Calculated properties

- Ag$_{2}$O$_{7}$W$_{2}$ (P-1): r2SCAN heat of formation -1.75 eV atom⁻¹
- MgZn$_{4}$ (Cmcm): r2SCAN heat of formation -0.02 eV atom⁻¹
- As$_{3}$Mg$_{2}$PPbSi (P1): LDA (remark: doubtful: it includes the strain energy of another functional's geometry) heat of formation -0.22 eV atom⁻¹
- Ti2Ni2GeSi (R3m): r2SCAN heat of formation -0.79 eV atom⁻¹